First-principles data

orthorhombic Ba1 Gd2 O5 Zn1 in No. 62 by BLYP → spin magnetic moment of Gd 6.81 μ_B